Simulation summary

Compound & Space group & Case & Method & Remark & Result \\
\hline
rhombohedral Ti2Mn3Fe & No. 166 & - & r²SCAN & - & m(Ti) -1.04 Bohr magnetons; m(Mn) 2.17 Bohr magnetons; m(Fe) 1.81 Bohr magnetons \\
rhombohedral Ca3CrTa3N8 & No. 166 & - & r²SCAN & - & Cr 3d PDOS per atom integrated over occupied states 4.4; VBM-referenced center of mass of the occupied Cr 3d partial DOS -2.02 eV; Ta 5d PDOS per atom integrated over occupied states 2.7; VBM-referenced center of mass of the occupied Ta 5d partial DOS -4.40 eV; N 2p PDOS per atom integrated over occupied states 4.3; VBM-referenced center of mass of the occupied N 2p partial DOS -3.35 eV \\
tetragonal CaAuZn2Si & No. 107 & -1.2% strain applied along the [100] axis & HSE06 & - & wavenumber of the lowest-lying optical phonon at the Brillouin zone centre (negative if imaginary) 90.42 1/cm \\
monoclinic PdCrTe4 & No. 12 & - & r2SCAN+rVV10 & - & single-layer work function Φ 5.22 eV; vertical distance between the top and bottom atoms of a layer 3.24 angstrom; basal spacing of the crystal 5.57 angstrom; closest interlayer contact distance 3.53 angstrom \\
tetragonal HfFe4P2 & No. 136 & double counting: fixed, bands: r2scan, kelvin: 600 & r2SCAN+DMFT at 600 K with a fixed double counting, paramagnetic & - & paramagnetic DMFT band gap 0.0 eV; maximum single-axis long-lived local moment of the paramagnetic phase from DMFT 0.70 Bohr magnetons; largest DMFT instantaneous local moment m_inst along the spin quantisation axis 1.86 Bohr magnetons \\
hexagonal chromium titanium aluminum carbide & No. 194 & -1% strain applied along the [0001] axis & PBEsol & - & D(E) averaged from about 0.4 eV below to about 0.4 eV above EF 0.671 states/eV per atom; spin polarization near the Fermi level 16.52 %; maximum local spin moment 0.674 Bohr magnetons; strain-induced change in total energy 0.907 meV atom⁻¹; longitudinal stress in uniaxial tension (+) or compression (−) -3.003 GPa \\
Ba2LaTaO6 & P21/c & Ti on Ta's site & HSE06 & - & trap level Et − Ev (−1/−2) 4.72 eV; trap depth Ec − Et (−1/−2) 0.37 eV \\
amorphous iron-niobium-phosphorus (71 at.% Fe, 12 at.% Nb and 17 at.% P) & - & - & r²SCAN & a learned potential made the glass & harmonic cV at 500 K 0.427 J/(g K); harmonic cV at 600 K 0.432 J/(g K) \\
Ba2Ca(PO4)2 & C2/m & - & r²SCAN & - & ρ_calc 3.76 g cm⁻³; energy relative to competing phases 60 meV atom⁻¹; cohesive energy 5.83 eV atom⁻¹ \\
BaBi(CO3)2 & C2/c & - & r²SCAN & - & shortest C–O bond length 1.26 angstrom; shortest Bi–O bond length 2.32 angstrom; shortest Ba–O bond length 2.67 angstrom \\
La2CuIn2 & C2/m & - & r²SCAN & - & zz component of the Cu electric-field-gradient tensor in its principal axis system 2.67 ×10²¹ V/m²; EFG asymmetry (Cu) 0.28; absolute value of the nuclear quadrupole coupling constant of copper 14.2 MHz; position of the highest-frequency peak in the copper NQR spectrum 7.20 MHz \\
ZrTi2S5Se & P3m1 & - & rVV10 & - & heat of formation -1.5 eV atom⁻¹ \\